First-principles data

At the r²SCAN+rVV10 level, Na2SrThTe4 [P2/m] shows an electron band mass of 0.71 m_0.
At the HSE06 level, B1 MgTe (at 2 GPa) shows a computed energy band gap of 1.07 eV. In the lab, MgTe (phase not stated) at ambient pressure shows a band gap of 3.6 eV.
At the PET-OMat-S (machine-learned potential) level, L21 CrCo2Al shows a lowest ω_opt(Γ) (< 0 if imaginary) of 222.8 cm⁻¹.
According to r²SCAN + SOC, holes in BaCu2S2 [I4/mmm] (remark: The undoped crystal's own electrons and holes change the coefficient by 10 μV/K or more up to 10¹⁸ per cm³ at 600 K and up to 10¹⁹ at 900 K, and the second set's often at heavier doping and lower temperature too. Those values, of which some even have their sign reversed, hang on the gap, and on giving electrons and holes the same relaxation time. r2SCAN usually makes a gap too narrow. HSE06 gives these bands a gap of 1.45 eV) has a thermopower at 600 K for a doping level of 1e+18 cm⁻³ of 666 μV K⁻¹, a thermopower at 600 K for a doping level of 1e+19 cm⁻³ of 583 μV K⁻¹, a thermopower at 600 K for a doping level of 1e+20 cm⁻³ of 387 μV K⁻¹ and a thermopower at 600 K for a doping level of 1e+21 cm⁻³ of 198 μV K⁻¹.
At the HSE06 level, NH4Cu(HSeO3)2Cl [Pnma] shows a largest magnitude of the magnetisation integrated over one Cu-centred atomic sphere of 0.76 Bohr magnetons.
According to r²SCAN, Sr3Ni2Zn2As4 [P-3m1] has a shortest Ni–As distance of 2.38 Å, a shortest Zn–As distance of 2.50 Å, a shortest Sr–As distance of 3.12 Å and a shortest Sr–Ni distance of 3.26 Å.
According to r²SCAN, Ni9Rh4In3 [P-43m] has a crystal density of 10.06 g/cm^3, an energy relative to competing phases of 176 meV/atom, an E_coh of 4.44 eV/atom and a density of states at the Fermi energy of 0.48 per eV per atom.
According to r²SCAN+rVV10, rhombohedral PdCoO2 (0001)/rhombohedral ScCl3 (0001), fit 2 (remark: this method failed a lab check: work of separation) has an ideal work of separation (W_sep) of 1.09 J m-2.
According to r²SCAN, Sc8P3NSe4 [R-3m] has a compression modulus of 101 GPa.
At the r²SCAN+U level, Tl2NpW3O12 [R-3m] shows an energy above the ground-state hull of 48 meV/atom and a crystal density of 7.77 g/cm^3.
At the r²SCAN level, Sc2GeS [R-3m] shows an electric field gradient (EFG) V_zz at scandium nuclei of 0.16 ×10²¹ V/m², a Sc quadrupolar asymmetry parameter η_Q of 0.00, a magnitude of e²qQ/h at the Sc site of 0.856 MHz, a maximum scandium nuclear quadrupole resonance (NQR) frequency of 0.183 MHz, an electric field gradient (EFG) V_zz at germanium nuclei of -2.78 ×10²¹ V/m² and a Ge quadrupolar asymmetry parameter η_Q of 0.00.
According to r²SCAN, TiNb3Sn2B2 [P3m1] has a ħω_p (intraband, unscreened) of 4.07 eV, a minimum unscreened plasma energy over polarizations of 3.19 eV, an energy of the lowest-lying plasmon of 18.77 eV, a solar absorptance α_s (opaque) of 48 %, a VLT (10 nm film) of 24 % and a hyperbolic spectral bandwidth Δ(ħω) of 0.00 eV.
According to r²SCAN, Mg8RhAg2 [Immm] has a stiffness coefficient c44 of 51.4 GPa, a stiffness coefficient c55 of 45.2 GPa and a stiffness coefficient c66 of 31.5 GPa.
According to r²SCAN, CrNiPt2 [P4/mmm] has a computed energy band gap of 0.00 eV.
At the r²SCAN level, Sr2Mg4SnGe3 [P-4m2] shows an intensity reflection coefficient at 450 nm of 52 %, an intensity reflection coefficient at 550 nm of 43 %, an intensity reflection coefficient at 633 nm of 39 % and an intensity reflection coefficient at 650 nm of 38 %.
According to PBEsol+SOC, NiCoAl [Cmcm] has a computed energy band gap of 0.00 eV.